When Pt2Mo [Immm] is calculated with DFT (PBEsol), the cell volume V (6 atoms) is 89.16 Å³ and the volume per atom is 14.86 Å³.
When Al2CuCo [P4/mmm] is calculated with SevenNet-l3i5 (machine-learned potential) (remark: doubtful: it relaxed to a cell whose proportions differ from the given one's by over 8%), the cell volume V (4 atoms) is 51.20 Å³.
When Co3Mo [I4/mmm] is calculated with PET-OMat-S (machine-learned potential), the cell volume V (Z = 2) is 92.97 Å³.
When VNbO4 [Imm2] is calculated with SevenNet-l3i5 (machine-learned potential), the cell volume V (12 atoms) is 228.8 Å³.
We ran SevenNet-l3i5 (machine-learned potential) on VHfN2 [P4/mmm] and found that its cell volume V (Z = 1) is 42.17 Å³.
When SnCu4Mn [R3m] is calculated with DFT (PBEsol), the cell volume V (hexagonal axes) is 242.6 Å³ and the number of atoms in the cell is 18.
We ran r2SCAN meta-GGA on Ru3NbTa [Cmcm] and found that its cell volume V is 313.2 Å³, its number of formula units Z is 4 and its volume per atom is 15.66 Å³.
We ran r2SCAN meta-GGA on HfTi3N2 [P-3m1] and found that its cell volume V (12 atoms) is 158.2 Å³.